DFT results

Compound; Symmetry; Functional; Remark; Result
HfZr3; Pmm2; r²SCAN; -; "unit cell volume 92.84 Å³; number of formula units Z 1"
Fe2PBr; R3m; PBE; -; unit-cell volume (hexagonal axes, Z = 3) 220.7 Å³
Ti3Co4 intermetallic; No. 139; AM05; -; "cell volume 174.9 Å³; number of atoms in the cell 14; volume per atom 12.49 Å³"
Mn; No. 213; MEAM (force field); -; "volume of the unit cell 251.9 Å³; number of atoms in the cell 20; volume per atom 12.60 Å³"
MgYCu4 intermetallic; No. 216; HISS; -; "cell volume V (24 atoms) 381.9 Å³; volume per atom 15.91 Å³"
vanadium molybdenum oxide VMo2O8; No. 164; PBEsol; -; unit cell volume (Z = 1) 166.2 Å³
calcium magnesium sulfide CaMg2S3; No. 71; r2SCAN+D4; -; "volume of the conventional unit cell (12 atoms) 231.0 Å³; volume per atom 19.25 Å³"
cesium silver fluoride CsAg2F6; No. 97; r²SCAN; -; "cell volume 321.5 Å³; number of atoms in the cell 18"
titanium tantalum vanadium carbide TiTa2VC4; No. 160; PBEsol; -; "cell volume (hexagonal axes) 244.3 Å³; number of atoms in the cell 24"
In2Li2GeS6; No. 9; SCAN; -; "volume of the unit cell (44 atoms) 1005 Å³; volume per atom 22.83 Å³"
Ac3Os intermetallic; No. 167; r²SCAN; -; "unit cell volume (hexagonal axes) 973.0 Å³; number of formula units Z 6"
magnesium beryllium zinc telluride Mg2BeZn2Te5; No. 119; PET-MAD-S 1.6 (machine-learned potential); -; "volume of the unit cell (20 atoms) 584.2 Å³; volume per atom 29.21 Å³"
copper magnesium iridium oxide CuMg2IrO6; No. 146; r²SCAN; -; unit cell volume (hexagonal axes, 30 atoms) 308.7 Å³
titanium rhodium silicide TiRh2Si; No. 139; r²SCAN; -; "unit cell volume 109.0 Å³; number of atoms in the cell 8"
niobium ruthenium hydride Nb2RuH2; No. 139; r²SCAN; -; volume of the conventional unit cell (10 atoms) 106.3 Å³
Pd6CuNiZn4 intermetallic; No. 139; SevenNet-l3i5 (machine-learned potential); -; "conventional cell volume 339.5 Å³; number of atoms in the cell 24"
lithium silver chloride LiAgCl3; No. 161; PBE; -; unit-cell volume (hexagonal axes, Z = 6) 652.0 Å³
BaGeF6; No. 166; MACE-MPA-0 (machine-learned potential); -; cell volume V (hexagonal axes, Z = 3) 351.6 Å³
InGaBi2; R3m; LDA; -; "cell volume V (hexagonal axes) 405.1 Å³; number of atoms in the cell 12"
iron tungsten molybdenum oxide Fe2W2MoO12; No. 60; r2SCANh; -; unit cell volume (68 atoms) 1124 Å³
VS; Pnma; PET-OMat-S (machine-learned potential); -; "volume of the conventional unit cell 108.6 Å³; number of atoms in the cell 8"
potassium aluminum telluride KAlTe2; No. 66; r²SCAN; -; "unit-cell volume 578.7 Å³; number of atoms in the cell 16"
Ge5C; No. 44; PBE; -; "unit cell volume 233.5 Å³; number of formula units Z 2"
MnMgPCl; No. 160; PBE+D3(BJ); not the ground state; unit cell volume (hexagonal axes, 12 atoms) 225.6 Å³
YIn3Al2N6; Cm; rev-vdW-DF2; -; "conventional cell volume (Z = 2) 345.2 Å³; volume per atom 14.38 Å³"
sulvanite Cu3NbS4; P-43m; r²SCAN; -; volume of the conventional unit cell (8 atoms) 165.0 Å³
Li4SiO4; No. 141; HSE06; -; "cell volume 344.5 Å³; number of atoms in the cell 36; volume per atom 9.570 Å³"
Mo2S2SeTe; No. 156; optB88-vdW; -; "volume of the unit cell 125.2 Å³; number of formula units Z 1; volume per atom 20.87 Å³"
titanium thallium nitride Ti2TlN; No. 160; optPBE-vdW; -; "unit cell volume (hexagonal axes) 181.7 Å³; number of atoms in the cell 12"
lanthanum silver sulfide La5AgS8; No. 216; PET-MAD-S 1.6 (machine-learned potential); -; "cell volume (Z = 4) 1688 Å³; volume per atom 30.14 Å³"
GePb6C7; R3m; rev-vdW-DF2; -; unit cell volume (hexagonal axes, 42 atoms) 747.3 Å³
Zr3S4Te2; P3m1; LDA; -; "unit-cell volume 210.5 Å³; number of atoms in the cell 9"